First-principles data

Mg2AgSn (#11) by DFT (r2SCAN) => mean atoms-in-molecules (AIM) charge on Mg 1.51 e, mean atoms-in-molecules (AIM) charge on Ag -1.61 e, mean atoms-in-molecules (AIM) charge on Sn -1.42 e
InVMo2O8 (P-3m1) by r2SCAN+U => mean atoms-in-molecules (AIM) charge on In 0.94 e, mean atoms-in-molecules (AIM) charge on V 2.09 e, mean atoms-in-molecules (AIM) charge on Mo 2.76 e, mean atoms-in-molecules (AIM) charge on O -1.07 e